We ran r2SCAN on La₂MgAg₃Al₄ (P4̄m2) and found that its states at the Fermi level per eV per atom of its element (La 5d) is 1.02, its states at the Fermi level per eV per atom of its element (La 4f) is 0.080, its states at the Fermi level per eV per atom of its element (Ag 4d) is 0.073 and its states at the Fermi level per eV per atom of its element (Al 3p) is 0.53.
We ran r2SCAN on Mg₂CuGa (P2₁/m) and found that its states at the Fermi level per eV per atom of its element (Cu 3d) is 0.065, its states at the Fermi level per eV per atom of its element (Ga 4s) is 0.056 and its states at the Fermi level per eV per atom of its element (Ga 4p) is 0.51.